Calculated properties

Calculations on amorphous Sb20Se80 with a learned potential (remark: the network and its density may be an artifact of the potential) yield a density of 4.753 g/cm³ and a number density of 32.698 atoms/nm³.
With HSE, we obtain for ScPdCaO$_4$ [C2/c] a sizes of the largest moments within atomic spheres (Pd) of 0.51 μB and a sizes of the largest moments within atomic spheres (O) of 0.13 μB.
With HSE06 + SOC, we obtain for a Ga$_{0.9375}$Al$_{0.0625}$N/In$_{0.25}$Al$_{0.3125}$Ga$_{0.4375}$N heterostructure, strained to GaN (0001) an electron barrier from the first layer into the second of -0.391 eV, a calculated first layer's gap of 3.346 eV and a calculated second layer's gap of 2.904 eV.
With r²SCAN, we obtain for a neutral Sb vacancy in Sc5Sb3S [P63/mcm] (Sb-rich) a unrelaxed formation energy of 3.81 eV and a change of net moment of 0.0 μB.
Calculations on Ir$_6$TiZr$_5$ [C2/m] with r²SCAN yield a shear modulus of 72.5 GPa, a Young's modulus of 194 GPa, a Poisson ratio of 0.34, a density of 12.9 g/cm³, a hydrostatic bulk modulus of 201 GPa and a universal anisotropy index of 0.78.
With GGA-PBEsol, we obtain for Cu$_2$BaP$_2$ [P4/nmm] a volume of 17.5 Å³ per atom.
With r2SCAN+rVV10, we obtain for LaSeF(10$\bar{1}$0)/SiGe(110) a work of separation of 0.661 J/m², a shortest distance across of 1.70 Å and an interface dipole of -0.970 eV.
Calculations on Sn$_4$CaSe$_5$ [Immm] with r2SCAN + SOC (remark: The undoped crystal's own electrons and holes change the coefficient by 10 μV/K or more up to 10¹⁸ per cm³ at 300 K, up to 10¹⁹ at 600 K and up to 10¹⁹ at 900 K, and the second set's often at heavier doping and lower temperature too. Those values hang on the gap, and on giving electrons and holes the same relaxation time. r2SCAN usually makes a gap too narrow. HSE06 gives these bands a gap of 0.23 eV) yield a undoped Seebeck coefficient (a, 300 K) of 129 μV/K, a undoped Seebeck coefficient (a, 600 K) of 66 μV/K, a undoped Seebeck coefficient (a, 900 K) of 45 μV/K, a undoped Seebeck coefficient (b, 300 K) of 60 μV/K, a undoped Seebeck coefficient (b, 600 K) of 55 μV/K and a undoped Seebeck coefficient (b, 900 K) of 58 μV/K.
With r2SCAN + SOC, we obtain for Cr$_3$Mn$_3$Te$_8$ [R$\bar{3}$m] a magnetic anisotropy constant of 1.63 MJ/m³, a magnetic anisotropy energy of 0.65 meV per magnetic atom, a magnetic anisotropy field of 5.8 T, a magnetic hardness parameter of 2.03, a bound on the energy product of 99 kJ/m³ and a spin magnetisation of 0.70 T.
With rVV10, we obtain for a two-dimensional (2D) nanosheet of ordered Hf$_{0.5}$Ti$_{0.5}$S$_{0.5}$Se$_{1.5}$ [Pm] (2-layer) a cleavage energy of 0.43 J/m².
Calculations on PuMn$_2$RbBr$_8$ [P$\bar{3}$] with r2SCAN+U yield an energy above hull of 75 meV/atom and a density of 4.23 g/cm³.
Calculations on InZrPt$_2$ [Fm$\bar{3}$m] with r²SCAN yield an absorption of a small sphere in water (400 to 700 nm) of 19 μm²/μm³ and an absorption of a small sphere in water (700 to 1350 nm) of 7.2 μm²/μm³.
Calculations on HfZrTiTe6 [P3m1] with LDA yield a formation energy of -0.81 eV per atom.
With r²SCAN, we obtain for Pr$_2$SiO$_4$CN$_2$ [P$\bar{1}$] a nearest neighbours (C–N) of 1.22 Å, a nearest neighbours (Si–O) of 1.60 Å and a nearest neighbours (Pr–O) of 2.33 Å.
With r²SCAN, we obtain for GaPdSr [Pbcm] a nearest neighbours (Pd–Ga) of 2.62 Å and a nearest neighbours (Sr–Pd) of 3.01 Å.
With r²SCAN, we obtain for VW2CN2 [C2] a lowest optical phonon at the zone centre (negative if imaginary) of 218.3 cm⁻¹.
With GGA-PBEsol, we obtain for Li$_3$Pt$_3$Ca$_5$Sr [Cm] (at p = 1 GPa) a calculated band gap of 0.00 eV.
With r2SCAN+rVV10, we obtain for AgAu2F8 [P-1] a Neel temperature of 2.9 K, a mean field temperature of 4.8 K, a Curie Weiss temperature of -2.1 K, a magnon bandwidth of 3.8 meV, a fastest magnon speed of 1.4 km/s and a slowest magnon speed of 0.18 km/s.
With r²SCAN, we obtain for Ba$_3$B$_6$O$_{11}$F$_2$ [P2$_1$] an elastic constant (C11) of 150 GPa, an elastic constant (C12) of 47.6 GPa, an elastic constant (C13) of 72.1 GPa, an elastic constant (C22) of 207 GPa, an elastic constant (C23) of 78.2 GPa and an elastic constant (C33) of 112 GPa.
Calculations on a N atom occupying an O lattice site (N$_{O}$) in TaInSr$_2$O$_6$ [C2/m] (lattice site 8j, frac. coords. 0.04 0.26 0.3, grown under conditions where the defect forms most readily) with r2SCAN with HSE06 band edges (remark: further charges may be stable) yield a formation energy with Fermi level at valence band top (charge +3) of -1.55 eV, a formation energy with Fermi level at valence band top (charge +2) of -0.59 eV, a formation energy with Fermi level at valence band top (charge +1) of 1.25 eV, a formation energy with Fermi level at valence band top (charge 0) of 2.78 eV and a formation energy with Fermi level at valence band top (charge -1) of 4.81 eV.
Calculations on Pt$_7$PdSi$_4$ [I$\bar{4}$2m] with PBEsol+DMFT yield a largest lasting moment of a d shell in the paramagnet of 0.006 μB, a largest instantaneous moment of a d shell of 0.746 μB and a mass enhancement of the quasiparticles of 1.003.
Calculations on Dy$_2$OS$_2$ [P2$_1$/c] with r²SCAN yield a field gradient Vzz (O) of -1.08 ×10²¹ V/m², a field gradient's asymmetry (O) of 0.40, a quadrupole coupling size (O) of 0.670 MHz and a highest NQR line (O) of 0.195 MHz.
Calculations on SnAuSm [P6$_3$mc] with r²SCAN yield a rms displacement at 298 K (Sm, c) of 0.082 Å, a rms displacement at 298 K (Sm, perpendicular to c) of 0.085 Å, a rms displacement at 298 K (Au, c) of 0.120 Å, a rms displacement at 298 K (Au, perpendicular to c) of 0.090 Å, a rms displacement at 298 K (Sn, c) of 0.086 Å and a rms displacement at 298 K (Sn, perpendicular to c) of 0.080 Å.
With PBEsol+SOC, we obtain for ZnSc$_2$GdN [P4/mmm] (at p = 2.5 GPa) a density of states within about 0.2 eV of the Fermi level of 0.779 states/eV per atom, a largest spin moment on one atom of 6.823 μB and a largest orbital moment on one atom, in size of 0.016 μB.